First-principles data

RhTe6I3 (space group R-3c), Te vacancy / r²SCAN+rVV10 with HSE06 band edges (remark: further charges may be stable) / E_ZPL (electron capture, initial charge +1) 0.78 eV / reorganization energy for electron capture by the q = +1 defect 0.17 eV / ⟨ħω⟩ (e⁻ capture, initial q = +1) 13 meV / lower limit on the Huang–Rhys factor for electron capture by a center of charge +1 13.3 / classical barrier for electron capture by multiphonon emission at a center of charge +1 0.54 eV / PL band maximum ħω_max for radiative capture of a CBM electron in charge state +1 0.61 eV
SrLaB12 (space group P4/mmm) / r2SCAN meta-GGA / unscreened Drude plasma energy 4.07 eV / minimum unscreened ħω_p over polarizations 3.59 eV / lowest plasmon energy 1.44 eV / width Δ(ħω) of the transparency band above the plasmon 0.66 eV / fraction of incident sunlight absorbed by an opaque specimen 59 % / luminous transmittance of a 10 nm thick film 69 %